Calculated properties

Crystal & Symmetry & Method & Result \\
\hline
CuBi & P6$_{3}$/mmc & PBEsol & cell volume V (Z = 2) 84.07 Å³ \\
Ga6Al2AsP5Sb2 & Pm & GFN1-xTB (tight binding) & cell volume V 376.8 Å³; number of formula units Z 1 \\